* hexagonal HfN6Zr5 [P-6m2, hexagonal]: PBEsol unit cell volume (Z = 1) 140.7 Å³, volume per atom 11.72 Å³
* trigonal Ta2TiW3 [P-3m1, trigonal]: PBEsol cell volume (Z = 1) 97.39 Å³
* monoclinic Ag7AuCu [Cm, monoclinic]: EAM (force field) unit cell volume (18 atoms) 297.8 Å³
* cubic Be2Ge [Fm-3m, cubic]: PBEsol conventional cell volume (Z = 4) 151.3 Å³
* K2NaN9 [C2/m]: vdW-DF3-opt2 conventional cell volume (Z = 2) 416.2 Å³
* HgAlSF [P3m1]: LDA conventional cell volume (Z = 1) 85.09 Å³
* Pb3SiO [Pm-3m]: PBE unit cell volume (Z = 1) 124.7 Å³, volume per atom 24.95 Å³
* L12 Ag3Au: PET-OMat-S (machine-learned potential) cell volume 71.26 Å³, number of atoms in the cell 4
* monoclinic Fe4MnPt3 [Pm, monoclinic]: r2SCAN unit cell volume (Z = 1) 109.8 Å³
* tetragonal Al4SSeSi2 [I-4, tetragonal]: MACE-MPA-0 (machine-learned potential) volume of the unit cell (16 atoms) 361.6 Å³
* tetragonal NbPSi [P4/nmm, tetragonal]: r2SCAN volume of the conventional unit cell (6 atoms) 91.14 Å³, volume per atom 15.19 Å³
* tetragonal CoCuNi [P4/nmm, tetragonal]: PBEsol conventional cell volume 64.05 Å³, number of atoms in the cell 6
* tetragonal H4NpY [P4/mmm, tetragonal]: HSE06 (remark: doubtful: the cells may be in different spin or electronic states, so their differences needn't come from the stated change) conventional cell volume (Z = 1) 69.99 Å³
* tetragonal Hg2Sr [I4/mmm, tetragonal]: r2SCAN volume of the unit cell (Z = 2) 168.9 Å³
* orthorhombic Ge2HfO6Zr [Pmm2, orthorhombic]: PBEsol conventional cell volume (10 atoms) 136.2 Å³, volume per atom 13.62 Å³
* tetragonal Hf2RhV [P4/mmm, tetragonal]: MACE-MPA-0 (machine-learned potential) unit-cell volume (4 atoms) 70.80 Å³, volume per atom 17.70 Å³